At the DFT-r2SCAN level, the (107) surface of Ce3Rh4Si4 in Immm shows a γ_surf of 1.4 J/m2.
At the DFT-r2SCAN level, orthorhombic DyAl2Si in Cmcm shows an energy liberated by reaction with solid Al of 0.00 eV per Al atom and a weight gain in the first step of aluminum uptake of 0.0 %.
According to DFT-r2SCAN, orthorhombic Mn3Ru4Al in Pmmm (remark: metallic, and in good metals electrons carry most of the heat) has a Pugh's ratio B/G of 1.88, a speed of sound (longitudinal) of 6.24 km s⁻¹, a S-wave velocity V_S of 3.48 km s⁻¹, a v_m of 3.87 km s⁻¹, a Θ_D of 486 K and a minimum lattice thermal conductivity κ_min of 1.3 W/m·K.
At the DFT-r2SCAN level, orthorhombic NiRh3Ga in Cmcm shows a Drude plasma energy ħΩ_p of 3.65 eV, a √⟨v_F²⟩ of 2.63 ×10⁵ m/s, a product of resistivity and mean free path of 10.8 ×10⁻¹⁶ Ω m², a lowest Drude plasma frequency of 2.64 eV, a max. plasma freq. of 4.07 eV and a resistivity scaling figure of merit ρλ for the best axis of 8.61 ×10⁻¹⁶ Ω m².
At the DFT-HSE06 level, orthorhombic CuInZrTe3 in Cmcm shows a theoretical E_g of 0.1 eV.
At the r²SCAN+rVV10 level, the ZnGa2O4 (100)/KH (100) interface shows a shortest film–substrate distance of 1.71 Å and an interface dipole of 2.83 eV.
At the DFT-r2SCAN level, the (100) surface of tetragonal Sc3C4 in P4/mnc (terminated by Sc (out of Sc3C3) over C (out of ScC3), 2 Sc, ScC2 (out of ScC3), 2 C, Sc2C3 (out of Sc3C3), Sc3C4 and Sc3C3) shows a work function of 3.3 eV.
At the DFT-r2SCAN level, rhombohedral Pt4Cu3 in R3 shows an elastic constant C15 of 16.5 GPa.
At the r²SCAN+rVV10 level, tetragonal Fr3Cd2Cl7 in I4/mmm shows an average Bader charge of Fr of 0.88 e, an average Bader charge of Cd of 1.23 e and an average Bader charge of Cl of -0.73 e.
According to r²SCAN+U shifted to the HSE06 gap, monoclinic Sr7CaMn5Ti3O24 in Cm has a n_c(589 nm) of 2.65, a refractive index along the b axis at 589 nm of 2.77 and a refractive index along the a axis at 589 nm of 2.78.
At the r²SCAN+rVV10 level, Na2CdPuSe4 in P2/m shows a Pu–Se nearest-neighbor distance of 2.81 Å, a Cd–Se nearest-neighbor distance of 2.84 Å and a Na–Se nearest-neighbor distance of 2.93 Å.
According to r²SCAN+rVV10, C24H32N10NiO10 in P-1 has a convex hull distance ΔE_hull of 153 meV per atom, a crystal binding energy relative to isolated atoms of 4.81 eV atom⁻¹ and a density of 1.65 g/cm³.
At the DFT-r2SCAN level, cubic NbRh2Cu in Fm-3m shows a volume of 14 Å³ per atom.
At the r²SCAN with HSE06 band edges level, Cr on Ga's site in GaAlN2 in P3m1 shows a spectral width of the emission at T = 300 K (h⁺ capture, initial q = 0) of 0.58 eV.
According to DFT-r2SCAN, tetragonal LuAg4 in I4/m has a ħω_p (intraband, unscreened) of 5.02 eV, a lowest of the three principal unscreened plasma energies of 4.96 eV, an energy of the lowest-lying plasmon of 10.08 eV, a −ε′/ε″ (633 nm) of 0.37, a total solar absorptance of an opaque surface of 38 % and a visible transmittance T_vis at a film thickness of 10 nm of 23 %.
At the DFT-r2SCAN level, tetragonal La2Pt3CuAs4 in P-4m2 shows a reflectance at a wavelength of 450 nm of 48 %, a reflectance at a wavelength of 550 nm of 46 %, a reflectance at a wavelength of 633 nm of 41 % and a reflectance at a wavelength of 650 nm of 41 %.
At the PET-OMAD-S (machine-learned potential) level, cubic Ag12In3Bi in Im-3m shows a bulk modulus of 92 GPa.
According to r²SCAN+D3(BJ), hexagonal BaZnOS (barium zinc oxysulfide) in P63mc has a theoretical direct band gap of 2.940 eV.
According to DFT-r2SCAN, orthorhombic YZrAu6 in Pmm2 has a volume of 19 Å³ per atom.
According to MACE-MPA-0 (machine-learned potential), IrRh5Co8 in C2 has a G_VRH of 113.5 GPa, a Young's modulus (Voigt–Reuss–Hill average) of 292.6 GPa, an ω_max(Γ) of the simulation cell of 234.6 cm^-1, a mixing enthalpy with respect to Imm2 Ir3Co4 and Imm2 Rh3Co4 of -1.636 meV per atom, a VRH Poisson's ratio of 0.289 and a polycrystalline longitudinal sound velocity of 5.885 km s⁻¹.
According to DFT (LDA), monoclinic CsAg2TlCl4 in P2/m (remark: doubtful: it relaxed to a cell whose proportions differ from the given one's by over 8%) has a hole conductivity effective mass (directional harmonic mean) of 0.608 mₑ.
According to r²SCAN+rVV10, orthorhombic In7Bi3 in Cmmm has a ħω_p (intraband, unscreened) of 6.20 eV, a lowest of the three principal unscreened plasma energies of 5.38 eV, an energy of the lowest-lying plasmon of 11.51 eV, a −ε′/ε″ (633 nm) of 1.6, a total solar absorptance of an opaque surface of 16 % and a visible transmittance T_vis at a film thickness of 10 nm of 16 %.
According to DFT-r2SCAN, tetragonal Fe3Co4Ga in P4/mmm has a density of states at the Fermi energy of 0.17 per eV per atom.
According to DFT-HSE06, B_C–F_i in 4H-silicon carbide has a binding energy (B_C^+ + F_i^+ → (B_C–F_i)^2+, isolated defects minus complex) of 2.18 eV, a binding energy (B_C^0 + F_i^+ → (B_C–F_i)^+, isolated defects minus complex) of 1.91 eV, a binding energy (B_C^- + F_i^+ → (B_C–F_i)^0, isolated defects minus complex) of 1.99 eV and a binding energy (B_C^- + F_i^- → (B_C–F_i)^2-, isolated defects minus complex) of -0.51 eV.